Calculated properties

CaAgF3 in Pnma by DFT-r2SCAN -> vibrational entropy (50 K) 24.0 J/(mol K), vibrational entropy (100 K) 61.0 J/(mol K), vibrational entropy (200 K) 121.0 J/(mol K), vibrational entropy (298 K) 164.0 J/(mol K), vibrational entropy (600 K) 247.0 J/(mol K), vibrational entropy (1000 K) 309.5 J/(mol K)
Ag5Sb3 in Cmmm, orthorhombic by DFT-r2SCAN -> energy above hull 145 meV/atom, cohesive energy 2.60 eV/atom, states at Fermi level 0.33 per eV per atom, unenhanced Sommerfeld coefficient 6.24 mJ/(mol K²), density 8.92 g/cm³, formation energy with spin-orbit coupling 0.148 eV/atom
Ruddlesden–Popper Sr3V2O7 in I4/mmm, tetragonal by PBEsol+DMFT -> electronic heat capacity coefficient γ 18.66 mJ/(mol K²)
Pt6CdSn in P4/mmm by DFT-r2SCAN -> energy above hull 0.0 meV/atom, cohesive energy 5.13 eV/atom, states at Fermi level 0.75 per eV per atom, unenhanced Sommerfeld coefficient 14.16 mJ/(mol K²), density 18.01 g/cm³, formation energy with spin-orbit coupling -0.290 eV/atom